Computed values

Compound  Symmetry  Method  Result
AgInF4  Cmmm  DFT-HSE06  calculated smallest direct band-gap energy Eg,dir 2.92 eV; calculated band gap with SOC 2.87 eV
Mn2NiPt6  Fmmm  DFT-r2SCAN  volume scaling exponent of the magnetic moment 0.66; bulk modulus of elasticity 216 GPa